zirconium cobalt silicide (ZrCoSi) (Pnma), -3% biaxial strain in the (100) plane
functional: PBEsol+DMFT
electronic specific-heat coefficient γ: 6.105 mJ/(mol K²)

SrTe3O8 (C2/c)
functional: r2SCAN, quasi-harmonic to first order, at constant pressure, with the electrons' part, if any
Cp(300 K) from r2SCAN: 232 J/(mol K)

Ag-Ga-Al compound Ag2GaAl2 (R-3m)
functional: DFT (r2SCAN)
E_hull: 42 meV atom⁻¹
atomisation energy per atom: 3.15 eV atom⁻¹
DOS(EF): 0.25 per eV per atom
Sommerfeld constant without mass enhancement: 2.95 mJ/(mol K²)
ρ: 6.78 g/cm3

Ti4CN3 (Pm-3m)
functional: DFT (r2SCAN)
50 K vibrational entropy: 1.6 J/(mol K)
100 K vibrational entropy: 16.0 J/(mol K)
200 K vibrational entropy: 64.8 J/(mol K)
298 K vibrational entropy: 114.4 J/(mol K)
600 K vibrational entropy: 230.4 J/(mol K)
1000 K vibrational entropy: 327.2 J/(mol K)

Zn(NO3)2·2H2O (P21/c)
functional: r2SCAN+rVV10
50 K vibrational entropy: 20 J/(mol K)
100 K vibrational entropy: 69 J/(mol K)
200 K vibrational entropy: 162 J/(mol K)
298 K vibrational entropy: 237 J/(mol K)
600 K vibrational entropy: 408 J/(mol K)
1000 K vibrational entropy: 561 J/(mol K)

yttrium scandium boride (YSc2B6) (P6/mmm)
functional: DFT (r2SCAN)
E_hull: 31 meV atom⁻¹
atomisation energy per atom: 6.26 eV atom⁻¹
DOS(EF): 0.29 per eV per atom
Sommerfeld constant without mass enhancement: 6.21 mJ/(mol K²)
ρ: 4.17 g/cm3

Sr-Y-In compound Sr4YIn5 (P4/mmm)
functional: DFT (r2SCAN)
E_hull: 24 meV atom⁻¹
atomisation energy per atom: 2.88 eV atom⁻¹
DOS(EF): 0.49 per eV per atom
Sommerfeld constant without mass enhancement: 11.7 mJ/(mol K²)
ρ: 5.28 g/cm3

Nb4Ru5Zn (P4/mmm)
functional: DFT (r2SCAN)
E_hull: 55 meV atom⁻¹
atomisation energy per atom: 6.16 eV atom⁻¹
DOS(EF): 0.82 per eV per atom
Sommerfeld constant without mass enhancement: 19.2 mJ/(mol K²)
ρ: 10.2 g/cm3